According to r²SCAN+rVV10, DySi3O (space group P21/m, #11) has a cell volume V of 376.8 Å³ and a number of atoms in the cell of 20. At the r2SCAN level, CrO (space group P42/mmc) shows a cell volume V (4 atoms) of 46.35 Å³. According to PBEsol, Pb4HfZrSn2O12 (space group Amm2, #38) has a cell volume V of 559.6 Å³, a number of formula units Z of 2 and a volume per atom of 13.99 Å³. According to r2SCAN, LaMg11Ni (space group C2/m) has a cell volume V of 580.6 Å³ and a number of atoms in the cell of 26. According to WC, PtCuSb2 (space group P-3m1, #164) has a cell volume V of 80.86 Å³ and a number of formula units Z of 1. At the r2SCAN level, CaNiCuGe2 (space group I-4m2, #119) shows a cell volume V (10 atoms) of 167.8 Å³. At the LDA+SOC level, Ta2WTi (space group Fm-3m, #225) shows a cell volume V of 260.5 Å³ and a number of atoms in the cell of 16. At the MACE-MPA-0 (machine-learned potential) level, cubic perovskite cesium tin iodide shows a cell volume V (5 atoms) of 248.4 Å³ and a volume per atom of 49.68 Å³.